Calculated properties

Bi2NiGaO6 (R3) by r2SCAN+U => magnetic moment per formula unit 0.00 μB
VH4O2Cl2 (C2/m) by MS-B86bl (remark: not the ground state; doubtful: it relaxed to a cell whose proportions differ from the given one's by over 8%) => magnetic moment 3.00 μB/formula unit